Calculated properties

## MnAlₓMg₁₋ₓGe (x = 0.25) in P4/nmm, random alloy
r²SCAN results
mean nearest neighbour distances (Mn–Al): 2.81 Å
mean nearest neighbour distances (Mn–Mg): 2.95 Å
mean nearest neighbour distances (Al–Ge): 2.81 Å
mean nearest neighbour distances (Mg–Ge): 2.84 Å

## IrAl0.233Y0.767 in Pm-3m, random alloy
r²SCAN results
mean nearest neighbour distances (Ir–Al): 2.77 Å
mean nearest neighbour distances (Ir–Y): 2.92 Å

## GaₓMn₁₋ₓSb (x = 0.633) in F4̄3m, random alloy
r2SCAN+rVV10 results
mean nearest neighbour distances (Ga–Sb): 2.65 Å
mean nearest neighbour distances (Mn–Sb): 2.67 Å

## (AlₓLu₁₋ₓ)₂O₃ (x = 0.979) in R3̄c, random alloy
r²SCAN results
mean nearest neighbour distances (Al–O): 1.92 Å
mean nearest neighbour distances (Lu–O): 2.14 Å